| Formula | Space group | Theory | Energy above hull [meV/atom] | Cohesive energy [eV/atom] | Density [g/cm³] |
|---|---|---|---|---|---|
| CsC4O3SF9 | P21 | r2SCAN+rVV10 | 148 | 4.51 | 2.85 |